[r²SCAN] hexagonal Ca2Cu2SbP (space group #187): ε2 at 0.5 eV excluding the intraband (Drude) term = 0.05, ε2 at 0.75 eV excluding the intraband (Drude) term = 0.15, ε2 at 1 eV excluding the intraband (Drude) term = 0.26, ε2 at 1.25 eV excluding the intraband (Drude) term = 0.48, ε2 at 1.5 eV excluding the intraband (Drude) term = 0.94, ε2 at 2 eV excluding the intraband (Drude) term = 17
[r²SCAN] 3R-AgRhO2, T = 600 K: third-order anharmonic force in classically sampled thermal configurations as a percent of the harmonic force = 21, percentage contribution of four-phonon processes to the scattering of heat-carrying phonons = 23, percentage contribution of tunneling to thermal conductivity = 1
[r²SCAN shifted to the HSE06 gap] monoclinic Cu3SnP7 (space group #11): refractive index n for 589 nm light polarised almost normal to the a–b plane = 4.68, refractive index at 589 nm in a direction 8° from the a axis = 4.86, nb(589 nm) = 5.56
[HSE] orthorhombic BiFe(SeO3)3 (space group #19): calculated direct band gap = 3.64 eV, calculated fundamental gap including spin–orbit effects = 3.56 eV
[PBEsol+DMFT at 600 K] tetragonal NbV2O3 (space group #123), double counting: following, bands: pbesol, kelvin: 600: proportion of states on the magnetic ions at the poorer edge of the DMFT band gap, defined as 0 if the gap is absent or set by a broad band = 0.00 %
[r²SCAN] tetragonal Y5Rh4Ge10 (space group #127): Y 4d contribution to N(EF) in states per eV per Y atom = 0.42, Rh 4d contribution to N(EF) in states per eV per Rh atom = 0.38, Ge 4s contribution to N(EF) in states per eV per Ge atom = 0.031, Ge 4p contribution to N(EF) in states per eV per Ge atom = 0.24
[r²SCAN] tetragonal Tl2HgCdO4 (space group #123): lowest plasma energy ħω_p over all polarisations = 4.17 eV, intermediate-to-maximum principal plasma frequency ratio = 0.76, solar absorptance of a flat surface = 56 %, daylight transmittance at a film thickness of 10 nm = 85 %, plasmonic quality factor −ε1/ε2 at 633 nm = 0.00, R at 633 nm = 18 %
[BEEF-vdW] Sr2Cu3O5 (space group Cmmm): formation energy per atom = -1.55 eV per atom
[r²SCAN] tetragonal Sr2Pd4SbAs3 (space group #115): formation energy per atom = -0.81 eV per atom
[G0W0+BSE] trigonal CsLiZrF6 (space group #149): exciton binding energy (lowest direct state) = 3.733 eV, first bright exciton energy EX = 7.900 eV, refractive index at 589 nm including excitonic effects = 1.459
[r²SCAN] rhombohedral LaY2Cu2Al7 (space group #166), (0001) facet, LaCu2 termination above 3 Al and, on the other side, 3 Al termination above Y: mean E_surf = 1.45 J/m², average of the principal surface stresses (mean of both faces, tension positive) = 1.6 N/m
[r²SCAN] orthorhombic La3Ir2Si2 (space group #63): calculated fundamental gap including spin–orbit effects = 0.00 eV